Computed values

According to r²SCAN, Rb₂PoTe₃O₁₂ (space group R3̄m, rhombohedral) has a hole mass (in the ab plane) of 2.0 m_e and a hole mass (along c) of 3.5 m_e.

At the LMBJ level, the magnesium cadmium lead phosphide MgCdPb₂P₄ (space group I4̄, tetragonal) shows a theoretical band gap of 0.59 eV.

According to r²SCAN, Ta₄BSe₅ (space group C2/m, monoclinic) has a nearest neighbours (Ta–B) of 2.15 Å and a nearest neighbours (Ta–Se) of 2.56 Å.

At the r2SCAN+rVV10 level, Fr2NaTlCl6 (space group Fm-3m) shows a highest NQR line (Cl) of 13.5 MHz.